When B<sub>6</sub>P<sub>2</sub>O<sub>11</sub> (space group C2, no. 5) is calculated with PBE, the volume of the conventional unit cell (Z = 2) is 821.6 Å³ and the volume per atom is 21.62 Å³.

When Cu<sub>2</sub>HfS<sub>3</sub> (space group C2/m, no. 12) is calculated with r2SCAN, the unit cell volume (Z = 4) is 446.4 Å³.

We ran PBE on thallium fluoride (space group Cmcm, no. 63) and found that its cell volume V is 209.3 Å³, its number of formula units Z is 4 and its volume per atom is 26.16 Å³.

When YS2 (space group P-1) is calculated with r2SCAN+D3(BJ)-ATM, the volume of the unit cell is 136.2 Å³ and the number of atoms in the cell is 6.

When HfTa<sub>3</sub>Te<sub>6</sub> (space group Cm, no. 8) is calculated with optB86b-vdW, the unit cell volume is 534.0 Å³, the number of atoms in the cell is 20 and the volume per atom is 26.70 Å³.

We ran r2SCAN+rVV10 on C<sub>18</sub>H<sub>12</sub>ClCu<sub>2</sub>N<sub>4</sub>O<sub>2</sub> (space group Ama2, no. 40) and found that its unit cell volume is 1565 Å³ and its number of formula units Z is 4.

When In<sub>2</sub>Al<sub>2</sub>P<sub>3</sub>As (space group P3m1, no. 156) is calculated with CHGNet 0.3.0 (machine-learned potential), the unit cell volume is 191.2 Å³ and the number of formula units Z is 1.

When NaBe<sub>4</sub>Sb<sub>3</sub> (space group R-3m, no. 166) is calculated with SevenNet-l3i5 (machine-learned potential), the unit cell volume (hexagonal axes) is 485.5 Å³, the number of formula units Z is 3 and the volume per atom is 20.23 Å³.

When CaTl<sub>2</sub>SiSe<sub>4</sub> (space group I-42m, no. 121) is calculated with r2SCAN+rVV10, the cell volume (16 atoms) is 440.1 Å³.

We ran HSE06 on Ta<sub>3</sub>Ir<sub>6</sub>Cu<sub>2</sub>Au (space group Immm, no. 71) and found that its unit-cell volume is 354.6 Å³ and its number of atoms in the cell is 24.

We ran r2SCAN on AgScSnSeS<sub>2</sub> (space group Cmcm, no. 63) and found that its volume of the conventional unit cell (24 atoms) is 558.5 Å³ and its volume per atom is 23.27 Å³.

When CdZnS2 (space group Pna21) is calculated with r2SCAN, the cell volume is 356.6 Å³ and the number of atoms in the cell is 16.

We ran r2SCAN+rVV10 on cubic potassium tantalate and found that its cell volume is 63.10 Å³ and its number of atoms in the cell is 5.

We ran r2SCAN+D3(BJ) on TeSbCl (space group P3m1) and found that its unit cell volume is 93.37 Å³ and its number of formula units Z is 1.

We ran r2SCAN on Mn<sub>4</sub>Ni<sub>2</sub>Cu<sub>2</sub>N (space group I4/mmm, no. 139) and found that its unit cell volume is 212.8 Å³ and its number of formula units Z is 2.

We ran PBEsol on KMnSb (space group P4/nmm, no. 129) and found that its cell volume V (6 atoms) is 163.8 Å³.

We ran r2SCAN+rVV10 on Ta<sub>4</sub>Si<sub>2</sub>Te<sub>5</sub>S<sub>3</sub> (space group P1, no. 1) and found that its cell volume is 327.9 Å³ and its number of formula units Z is 1.

When Cu2ZnO2 (space group P-3m1) is calculated with r2SCAN, the cell volume V (Z = 1) is 50.85 Å³.

We ran PBEsol on CoAuCu (space group P3m1, no. 156) and found that its unit cell volume is 39.90 Å³ and its number of atoms in the cell is 3.

When barium calcium tungstate (space group I4/m, no. 87) is calculated with r2SCAN, the unit cell volume is 296.6 Å³, the number of atoms in the cell is 20 and the volume per atom is 14.83 Å³.

When Fe2PdPtNi4 (space group Pmm2) is calculated with PBEsol, the unit cell volume (8 atoms) is 94.96 Å³.

When PbHg<sub>2</sub>STe<sub>2</sub> (space group Imm2, no. 44) is calculated with r2SCAN, the unit cell volume is 427.2 Å³, the number of formula units Z is 2 and the volume per atom is 35.60 Å³.

When MgMnNi4Au2N2 (space group I4/mmm) is calculated with OFR2 (remark: not the ground state), the cell volume V (Z = 2) is 231.7 Å³.

When Sc<sub>12</sub>MgIn<sub>3</sub> (space group P4/mmm, no. 123) is calculated with r2SCAN, the cell volume (16 atoms) is 375.5 Å³ and the volume per atom is 23.47 Å³.